First-principles data

SrCaAg2O4 (C2/c) | GGA-PBEsol | volume of the unit cell (32 atoms) 452.6 Å³
Hf3CN2 (Immm) | GGA-PBEsol | volume of the unit cell 140.3 Å³ | number of formula units Z 2 | volume per atom 11.69 Å³
Gd3AlO (P-4m2) | r2SCAN meta-GGA | volume of the unit cell 109.4 Å³ | number of atoms in the cell 5
YCu (Pm-3m) | HSE06 hybrid DFT | volume of the unit cell (2 atoms) 42.60 Å³